Computed values

With PET-OMAD-S (machine-learned potential), we obtain for beta-Lu$_{2}$Si$_{2}$O$_{7}$ a cell volume V (22 atoms) of 279.9 Å³.